Computed values

We ran PBE on rhombohedral Sb2PAs in R3m, #160 and found that its volume of the conventional unit cell (hexagonal axes, 12 atoms) is 344.5 Å³.
When monoclinic TaVNbTiO8 in Pm, #6 is calculated with PBEsol, the volume of the conventional unit cell is 132.3 Å³ and the number of formula units Z is 1.